Calculated properties

With PET-OMat-S (machine-learned potential), we obtain for Ge1 Mo1 Si3 Ti3 (Pm) a unit cell volume (Z = 1) of 120.5 Å³ and a volume per atom of 15.06 Å³.
Calculations on Ge1 Sn1 Te3 (P-31m) with DFT (LDA) yield a unit cell volume of 301.7 Å³, a number of atoms in the cell of 10 and a volume per atom of 30.17 Å³.
With PET-OMAD-S (machine-learned potential), we obtain for BaAl2ZrO6 (R32) a unit cell volume (hexagonal axes) of 323.8 Å³ and a number of formula units Z of 3.
With PET-MAD-S 1.6 (machine-learned potential), we obtain for Ga4 Ni3 Pt1 (R3) a unit cell volume (hexagonal axes) of 313.1 Å³ and a number of formula units Z of 3.